Computed values

Crystal	Symmetry	Functional	Direct absorption onset at α = 1 μm⁻¹ [eV]	Computed onset energy in excess of the band gap Eg [eV]	Direct absorption onset at α = 10 μm⁻¹ [eV]	α at 589 nm (direct transitions only) [per μm]	Theoretical maximum power conversion efficiency of a 0.5 μm thick solar cell from direct absorption [%]
Ag2Cl6HgPb	R3	r²SCAN+rVV10 shifted to the HSE06 gap	3.28	0.28	3.84	0.00	2.1